According to SCAN, B2 RuTi has a volume of the unit cell (Z = 1) of 28.67 Å³. According to r2SCAN, monoclinic CdMnSiO5 (No. 15) has a volume of the unit cell of 344.0 Å³ and a number of formula units Z of 4. At the PET-OMat-S (machine-learned potential) level, rhombohedral RbSrCaO6I (No. 146) shows a volume of the unit cell (hexagonal axes) of 504.4 Å³ and a number of atoms in the cell of 30. At the BEEF-vdW level, cubic Mg2Sc6O (No. 225) shows a volume of the unit cell (36 atoms) of 754.3 Å³. According to rev-vdW-DF2, monoclinic ZrNbTe4 (No. 12) has a volume of the unit cell (Z = 2) of 334.2 Å³. According to PBE, rhombohedral Pb2SSe (No. 166) has a volume of the unit cell (hexagonal axes) of 342.4 Å³, a number of formula units Z of 3 and a volume per atom of 28.54 Å³. At the r2SCAN level, BaSrCuO3 (C2/c) shows a volume of the unit cell (24 atoms) of 380.1 Å³ and a volume per atom of 15.84 Å³. At the r2SCAN level, orthorhombic ZrTiC (No. 74) shows a volume of the unit cell (Z = 8) of 369.6 Å³. At the SOGGA level, monoclinic Ti4CuAgAl6 (No. 12) shows a volume of the unit cell (Z = 2) of 366.2 Å³ and a volume per atom of 15.26 Å³. At the PBEsol level, monoclinic Na6H4ClF (No. 12) shows a volume of the unit cell (Z = 2) of 363.7 Å³. At the rev-vdW-DF2 level, monoclinic Nb3SeS5 (No. 8) shows a volume of the unit cell (Z = 2) of 358.9 Å³. According to r2SCAN, orthorhombic Sr2ZrSe4 (No. 65) has a volume of the unit cell of 451.2 Å³ and a number of atoms in the cell of 14. At the r2SCAN+rVV10 level, orthorhombic RhPtInSb (No. 51) shows a volume of the unit cell (8 atoms) of 155.8 Å³. According to PBEsol, Pb2Sn2MgTe5 (R3m) has a volume of the unit cell (hexagonal axes) of 930.9 Å³ and a number of formula units Z of 3. At the BKS (force field) level, rutile-type silicon dioxide shows a volume of the unit cell of 45.75 Å³ and a number of formula units Z of 2. According to BEEF-vdW, hexagonal SnMgSe2 (No. 186) has a volume of the unit cell of 240.0 Å³ and a number of atoms in the cell of 8. At the r2SCAN level, orthorhombic SrMgO2 (No. 62) shows a volume of the unit cell of 221.0 Å³ and a number of formula units Z of 4. At the PET-OMat-S (machine-learned potential) level, Mg4Pd2GaAl (P-6m2) shows a volume of the unit cell (8 atoms) of 146.4 Å³ and a volume per atom of 18.29 Å³. According to PET-OMAD-S (machine-learned potential), 2H-CuAlO2 (P63/mmc) has a volume of the unit cell (8 atoms) of 79.37 Å³. At the PBEsol level, hexagonal URhIn (No. 189) shows a volume of the unit cell (9 atoms) of 180.4 Å³. At the r2SCAN level, monoclinic Ag4TeSeS6 (No. 8) shows a volume of the unit cell (24 atoms) of 553.0 Å³. At the MACE-MPA-0+D3(BJ) (machine-learned potential) level, tetragonal NaBiZr2O6 (No. 99) shows a volume of the unit cell (10 atoms) of 147.5 Å³ and a volume per atom of 14.75 Å³. According to PBEsol, AlNbO4 (P-4m2) has a volume of the unit cell of 58.36 Å³ and a number of formula units Z of 1. According to r2SCAN, tetragonal cesium tetraperoxotantalate(V) (No. 121) has a volume of the unit cell (24 atoms) of 458.4 Å³. According to r2SCAN+rVV10, Eu3In2P4 (Pnnm) has a volume of the unit cell (Z = 2) of 446.0 Å³. At the PBEsol+D3(BJ) level, tetragonal perovskite potassium niobium oxide shows a volume of the unit cell of 62.75 Å³ and a number of atoms in the cell of 5. At the PET-OMat-S (machine-learned potential) level, rhombohedral yttrium selenide fluoride (No. 166) shows a volume of the unit cell (hexagonal axes) of 401.5 Å³ and a number of atoms in the cell of 18. According to PBE, zinc-blende CdSe (F-43m) has a volume of the unit cell of 240.0 Å³ and a number of formula units Z of 4. According to r2SCAN+rVV10, orthorhombic ZrCoGe2 (No. 63) has a volume of the unit cell of 253.3 Å³, a number of atoms in the cell of 16 and a volume per atom of 15.83 Å³. According to r2SCAN+rVV10, monoclinic KSmZrO4 (No. 7) has a volume of the unit cell (Z = 2) of 254.7 Å³. At the HSE03+SOC level, Mg4Hg2STe5 (P3m1) shows a volume of the unit cell of 308.2 Å³, a number of atoms in the cell of 12 and a volume per atom of 25.69 Å³. According to MACE-MPA-0 (machine-learned potential), rhombohedral Ti4VCN4 (No. 160) has a volume of the unit cell (hexagonal axes) of 284.3 Å³ and a number of atoms in the cell of 30.